Computed values

We ran r²SCAN on Na2W4O13 (P-1) and found that its V_zz(Na) is 0.61 ×10²¹ V/m², its electric field gradient asymmetry η at the sodium nucleus is 0.85, its abs(C_Q) for Na is 1.53 MHz and its highest NQR transition frequency for Na is 0.854 MHz.
We ran r2SCAN+U on KNiAl2(PO4)3·2H2O (C2/c) and found that its V_zz(K) is 1.89 ×10²¹ V/m², its electric field gradient asymmetry η at the potassium nucleus is 0.34, its abs(C_Q) for K is 2.76 MHz, its highest NQR transition frequency for K is 1.41 MHz, its V_zz(Ni) is -0.80 ×10²¹ V/m² and its electric field gradient asymmetry η at the nickel nucleus is 0.88.
We ran r2SCAN+D4 on TiO(SeO3) (C2/c) and found that its low-frequency dielectric constant is 27.5.
We ran r2SCAN with HSE06 band edges on La2Ni3 on CdZnTe2(001) (remark: this method failed its lab check) and found that its n-type Schottky barrier is -0.14 eV and its p-type Schottky barrier is 1.62 eV.
We ran r2SCAN+rVV10 on C20H22Mo2N2O8 (P-1) and found that its abs(C_Q) for Mo is 2.94 MHz and its highest NQR transition frequency for Mo is 0.863 MHz.
When ScThI6 (P-31m) is calculated with r2SCAN+rVV10, the effective hole mass parallel to the ab plane is 12 m_e and the m*_h,∥c is 2.0 m_e.
We ran HISS on MgLa3O (Pmmm) and found that its computed band gap E_g is 0.00 eV.
We ran r2SCAN with HSE06 band edges on a tin-on-tungsten antisite defect (SnW) in Cu6SnWS8 (F-43m) (optimal growth conditions for forming the defect) and found that its formation energy in the -2 charge state with the Fermi level at the valence band maximum is 4.95 eV.
We ran r2SCAN+rVV10 on Pm-3m RuAl(100) on I-42d ZnSiAs2(100) and found that its smallest cross-interface atomic separation is 2.28 Å and its interface dipole is -0.194 eV.
We ran r²SCAN on CaSiN2 (I-42d) and found that its stiffness coefficient c11 is 358 GPa, its stiffness coefficient c12 is 71.1 GPa, its stiffness coefficient c13 is 115 GPa, its stiffness coefficient c33 is 145 GPa, its stiffness coefficient c44 is 119 GPa and its stiffness coefficient c66 is 53.4 GPa.
We ran r²SCAN on Ag2Au2Zn (Cmc21) and found that its real part of the relative permittivity at 633 nm is -18 and its imaginary dielectric function ε_2(633 nm) is 8.9.
When La5AsS4 (I4/mmm) is calculated with r²SCAN, the volume per atom is 26.4 A^3/atom.
We ran Meep, on r2SCAN+U with the gap of HSE06 on AlV3O6 (C2) and found that its wire-grid polarisation extinction ratio for 193 nm light is 11.9 dB and its wire-grid polarizer transmittance at 193 nm is 51 %.
When Ti4RhPd (P4/mmm) is calculated with r²SCAN, the elastic shear modulus is 70.7 GPa, the Young modulus is 185 GPa, the Poisson coefficient is 0.31, the mass per unit volume is 7.13 g/cm^3, the modulus of hydrostatic compression is 161 GPa and the Ranganathan–Ostoja-Starzewski anisotropy index is 0.60.
When C8H6BrNO3 (P-1) is calculated with r2SCAN+rVV10, the C 2p orbital occupancy per atom is 2.7, the normalized first moment of the occupied C 2p projected density of states about the VBM is -4.52 eV, the H 1s orbital occupancy per atom is 0.7, the normalized first moment of the occupied H 1s projected density of states about the VBM is -5.38 eV, the O 2p orbital occupancy per atom is 4.4 and the normalized first moment of the occupied O 2p projected density of states about the VBM is -3.12 eV.
When Cs3NaAg2H6 (P-3m1) is calculated with r2SCAN shifted to the HSE06 gap, the ordinary index n_o at 589 nm (E ⊥ c) is 1.89 and the n (E ∥ c, λ = 589 nm) is 1.85.